Ba3Sr2In4 (No. 164); r2SCAN; real part of the dielectric function at 633 nm -5.1; imaginary relative permittivity (2nk) at 633 nm 15
Li8Mn2Pa2O11 (No. 1); r²SCAN+U; hull distance 36 meV atom⁻¹; theoretical density 5.29 g/cm^3; formation energy with SOC -2.651 eV atom⁻¹
Pd(001) bonded to YVO4(100); r²SCAN+rVV10 (remark: this method failed a lab check: a work of adhesion's change between two substrates); work of interfacial separation per unit area 0.95 J/m²; adhesion work (no more than twice the surface energy of the metal) 0.95 J/m²; equilibrium wetting angle θ_eq 123 deg
Ni2SnTe (No. 187); r2SCAN; Ni 3d PDOS per atom integrated over occupied states 8.9; barycentre of the filled part of the Ni 3d band referenced to the Fermi energy -2.07 eV; Sn 5s PDOS per atom integrated over occupied states 1.6; barycentre of the filled part of the Sn 5s band referenced to the Fermi energy -7.76 eV; Sn 5p PDOS per atom integrated over occupied states 2.7; barycentre of the filled part of the Sn 5p band referenced to the Fermi energy -3.66 eV
Zr0.6Ti0.4O2 gate dielectric on GaN; r²SCAN with hybrid band edges (remark: a learned potential made the glass); hole tunneling barrier 1.03 eV
NdAu2Si2 (I4/mmm); r2SCAN (remark: 4f levels left out); theoretical energy gap 0.0 eV
SrCaO2 (No. 123), (110) facet, 7.4 Å film; r²SCAN+D3(BJ)-ATM; surface ionization potential 3.8 eV
Rh4Al (No. 87); r2SCAN; interband contribution to ε_2 at 3 eV 16; interband contribution to ε_2 at 5 eV 5.8
AmNi2GeP (I4mm); r2SCAN; mean Bader basin volume V_Bader of Am 19.5 Å3; mean Bader basin volume V_Bader of Ni 12.3 Å3; mean Bader basin volume V_Bader of Ge 16.5 Å3; mean Bader basin volume V_Bader of P 16.9 Å3
AgInS2(103) (I-42d)/CuInSe2(103) (I-42d) heterojunction, fit 3; r²SCAN+rVV10 with dielectric-dependent hybrid r²SCAN band edges (remark: not checked against measurements); band offset VBM(AgInS2) − VBM(CuInSe2) -0.73 eV; band offset CBM(AgInS2) − CBM(CuInSe2) 0.25 eV
AgMg2InSe4 (I-42m), interstitial H, in the growth that favours it most; r²SCAN+rVV10 with HSE06 band edges; defect formation energy E^f for a mid-gap Fermi level 1.44 eV
CaSnF6 (No. 148), interstitial F, in the growth that favours it most; r²SCAN with HSE06 band edges; defect formation energy E^f for a mid-gap Fermi level 0.79 eV
KCN5O3 (No. 13); r2SCAN; principal component of the electric field gradient at the carbon site 1.37 ×10²¹ V/m²; η of the EFG at C 0.18
BaOsF6 (No. 148); r2SCAN; magnetic Curie temperature 5.4 K; mean-field transition temperature T_MF 7.3 K; Curie–Weiss θ 7.3 K; magnon bandwidth W 3.4 meV; magnon stiffness 8.1 meV Å²; A_ex 0.06 pJ/m
InAl2B2BiSb4 (No. 44); MACE-MPA-0 (machine-learned potential) (remark: without LO-TO splitting); maximum zone-center phonon frequency (no LO-TO splitting) 426 1/cm
SrLa2O4 (No. 227), Cr incorporated on the La sublattice; HSE06; ε(+2/+3) − E_v 0.12 eV; E_c − ε(+2/+3) 5.02 eV; ε(+1/+2) − E_v 1.47 eV; E_c − ε(+1/+2) 3.67 eV; ε(0/+1) − E_v 2.08 eV; E_c − ε(0/+1) 3.06 eV
F-43m GaP(110) on I-42d ZnGeAs2(110); r²SCAN+rVV10; interface separation work (W_sep) 1.83 J/m²; minimum atom–atom separation across the interface 2.33 Å; potential step due to the interface dipole 0.06 eV
SrPdNi4 (No. 187); r2SCAN; theoretical density 7.794 g/cm^3; avg. NN distance r_NN 2.544 Å; length of lattice vector a 5.130 Å; unit-cell edge length c 4.008 Å; mean distance d_avg of the 6 nearest atoms from the Pd site 2.536 Å
BaMgAgGa (No. 160), at 3 GPa; r2SCAN; ΔV/V_0 -6.996 %
Ti3NbV8 (No. 160); r2SCAN; Ti 3d PDOS per atom integrated over occupied states 2.8; barycentre of the filled part of the Ti 3d band referenced to the Fermi energy -0.93 eV; Nb 4d PDOS per atom integrated over occupied states 4.4; barycentre of the filled part of the Nb 4d band referenced to the Fermi energy -1.35 eV; V 3d PDOS per atom integrated over occupied states 4.0; barycentre of the filled part of the V 3d band referenced to the Fermi energy -1.14 eV
Ba2CuWO6 (No. 139), (112) facet, outermost layer a half layer of O, subsurface O; r2SCAN; filled surface-state level above E_v 0.42 eV; energy separation of unfilled surface states below the conduction-band bottom 0.44 eV; direction-averaged surface stress (tensile positive) 0.5 N/m
Au2Zn3 (No. 43), (100) facet; r²SCAN+rVV10; work function 4.7 eV
In7P2As2Sb3 (I-4m2), neutral Sb vacancy (site 2 of 2), 28-atom cell; r2SCAN; theoretical energy gap between occupied and unoccupied states 0.000 eV
AgZnInF6 (P-31c); r2SCAN; hull distance 37 meV atom⁻¹; E_coh 3.68 eV atom⁻¹; theoretical density 5.08 g/cm^3